Computed values

compound & space group & method & result \\
\hline
monoclinic Zn8Ta7O24(NSO3) & Pm, No. 6 & DFT (PBEsol) & volume of the unit cell (Z = 1) 577.7 Å³; volume per atom 13.13 Å³ \\
trigonal InScN2 & P3m1, No. 156 & RPBE & volume of the unit cell 62.70 Å³; number of formula units Z 1 \\
monoclinic CaSeO3 & P21/c, No. 14 & MACE-MPA-0 (machine-learned potential) & volume of the unit cell 301.1 Å³; number of formula units Z 4 \\
cubic WO3 & Pm-3m, No. 221 & PBE+rVV10L & volume of the unit cell 56.10 Å³; number of atoms in the cell 4; volume per atom 14.02 Å³ \\